First-principles data

Calculations on AgCuAl2O4 (space group P-6m2, No. 187) with PBEsol yield a unit cell volume of 83.55 Å³ and a number of atoms in the cell of 8.

With LDA, we obtain for TaNiAl (space group P-6m2) a volume of the conventional unit cell of 41.36 Å³ and a number of atoms in the cell of 3.

With HSE12s, we obtain for IrCo3Ge4 (space group C2/m, No. 12) a volume of the conventional unit cell (16 atoms) of 217.5 Å³.

With PET-OMat-S (machine-learned potential), we obtain for SnTi2C MAX phase (space group P63/mmc, No. 194) a unit-cell volume (8 atoms) of 120.5 Å³.